DFT results

r2SCAN, for the best-conducting or the mean polarisation predicts that LiCuAl [P3m1] has an energy ħω_pl of the lowest plasma resonance (highest-conductivity or mean polarisation) of 14.57 eV.
r2SCAN+rVV10, for the best-conducting or the mean polarisation predicts that LuTe4 [P4/nmm] has an energy ħω_pl of the lowest plasma resonance (highest-conductivity or mean polarisation) of 17.03 eV.
r2SCAN+rVV10, for the best-conducting or the mean polarisation predicts that Ba2In13BiTe2 [Cmcm] (wavelength: 633, thickness: 10) has an energy ħω_pl of the lowest plasma resonance (highest-conductivity or mean polarisation) of 11.21 eV.
r2SCAN, for the best-conducting or the mean polarisation gives CaRhPdGe2 [I-4m2] (remark: above a zero of ε1 at 2.64 eV that is too damped to count) an energy ħω_pl of the lowest plasma resonance (highest-conductivity or mean polarisation) of 15.08 eV.
r2SCAN, for the best-conducting or the mean polarisation predicts that Sc2Ga5Sn [P4/mmm] has an energy ħω_pl of the lowest plasma resonance (highest-conductivity or mean polarisation) of 14.89 eV.
r2SCAN, for the best-conducting or the mean polarisation gives TaVP [Pnma] (remark: above a zero of ε1 at 2.29 eV that is too damped to count) an energy ħω_pl of the lowest plasma resonance (highest-conductivity or mean polarisation) of 22.69 eV.
r2SCAN, for the best-conducting or the mean polarisation predicts that Zr2CoCu [Fm-3m] has an energy ħω_pl of the lowest plasma resonance (highest-conductivity or mean polarisation) of 14.54 eV.
r2SCAN, for the best-conducting or the mean polarisation predicts that Na3RhSi [P4/mmm] has an energy ħω_pl of the lowest plasma resonance (highest-conductivity or mean polarisation) of 6.63 eV.
r2SCAN, for the best-conducting or the mean polarisation gives Zr2Tl2Pb5C [P-3m1] an energy ħω_pl of the lowest plasma resonance (highest-conductivity or mean polarisation) of 12.99 eV.
r2SCAN+rVV10, for the best-conducting or the mean polarisation gives SrCdSbP [P4/nmm] an energy ħω_pl of the lowest plasma resonance (highest-conductivity or mean polarisation) of 13.52 eV.
r2SCAN+rVV10, for the best-conducting or the mean polarisation predicts that BaPdBi2 [P4/nmm] has an energy ħω_pl of the lowest plasma resonance (highest-conductivity or mean polarisation) of 10.74 eV.
r2SCAN+rVV10, for the best-conducting or the mean polarisation predicts that BaNiSb3 [Pm-3m] has an energy ħω_pl of the lowest plasma resonance (highest-conductivity or mean polarisation) of 13.23 eV.
r2SCAN, for the best-conducting or the mean polarisation gives BaPd2Sb2 [P4/nmm] an energy ħω_pl of the lowest plasma resonance (highest-conductivity or mean polarisation) of 12.67 eV.
r2SCAN, for the best-conducting or the mean polarisation predicts that ordered Na3Hg0.5Cd0.5 [Fm-3m] has an energy ħω_pl of the lowest plasma resonance (highest-conductivity or mean polarisation) of 7.07 eV.
r2SCAN+rVV10, for the best-conducting or the mean polarisation predicts that ThSnAs [P4/nmm] (remark: above a zero of ε1 at 1.59 eV that is too damped to count) has an energy ħω_pl of the lowest plasma resonance (highest-conductivity or mean polarisation) of 16.05 eV.
r2SCAN, for the best-conducting or the mean polarisation predicts that LuN6 [P6_3/m] (remark: above a zero of ε1 at 0.42 eV that is too damped to count) has an energy ħω_pl of the lowest plasma resonance (highest-conductivity or mean polarisation) of 1.75 eV.
PBEsol, for the best-conducting or the mean polarisation predicts that ZnSc2Te5 [P3m1] (wavelength: 1550, thickness: 10) (remark: above a zero of ε1 at 1.41 eV that is too damped to count) has an energy ħω_pl of the lowest plasma resonance (highest-conductivity or mean polarisation) of 15.95 eV.
r2SCAN+rVV10, for the best-conducting or the mean polarisation predicts that Cs2Hg3PbBi4 [P4mm] (remark: above a zero of ε1 at 2.12 eV that is too damped to count) has an energy ħω_pl of the lowest plasma resonance (highest-conductivity or mean polarisation) of 9.41 eV.
r2SCAN+rVV10, for the best-conducting or the mean polarisation gives ScPtZn [Pnma] (remark: above a zero of ε1 at 3.43 eV that is too damped to count) an energy ħω_pl of the lowest plasma resonance (highest-conductivity or mean polarisation) of 12.74 eV.
r2SCAN+rVV10, for the best-conducting or the mean polarisation gives ZrBi [Pm-3m] an energy ħω_pl of the lowest plasma resonance (highest-conductivity or mean polarisation) of 17.01 eV.
r2SCAN, for the best-conducting or the mean polarisation gives CaRu2Ge2 [I4/mmm] (remark: above a zero of ε1 at 0.44 eV that is too damped to count) an energy ħω_pl of the lowest plasma resonance (highest-conductivity or mean polarisation) of 18.91 eV.
r2SCAN, for the best-conducting or the mean polarisation predicts that Li2RhAs [F-43m] (remark: above a zero of ε1 at 3.22 eV that is too damped to count) has an energy ħω_pl of the lowest plasma resonance (highest-conductivity or mean polarisation) of 16.44 eV.
r2SCAN, for the best-conducting or the mean polarisation gives MgCu4Sn [F-43m] (remark: above a zero of ε1 at 0.58 eV that is too damped to count) an energy ħω_pl of the lowest plasma resonance (highest-conductivity or mean polarisation) of 13.67 eV.
r2SCAN, for the best-conducting or the mean polarisation gives AgTe3 [Im-3m] an energy ħω_pl of the lowest plasma resonance (highest-conductivity or mean polarisation) of 2.89 eV.